Calculated properties

With SevenNet-l3i5 (machine-learned potential), we obtain for WMn2 [Fd-3m] a cell volume (Z = 8) of 297.7 Å³ and a volume per atom of 12.41 Å³.